Computed values

With a learned potential, harmonic, on a structure that the potential relaxed and DFT didn't, we obtain for BaPt3Ge2 in P6/mmm an upper edge divided by lower edge of the lowest-frequency gap in the phonon spectrum computed with a machine-learning force field (1 without a gap) of 1, an E_ZP (ML potential) of 20.8 meV atom⁻¹ and a vibrational entropy at 298 K from a machine-learning potential of 270.6 J/(mol K).

As measured, unstrained NbO (ordered defect NaCl, Pm-3m) has a Sommerfeld coefficient of 2.48 mJ/(mol K²). Calculations on cubic NbO in Pm-3m, cubic (+4.5% shear deformation between [001] and [110]) with PBEsol+DMFT yield a coefficient of the T-linear term in the electronic heat capacity of 2.788 mJ/(mol K²).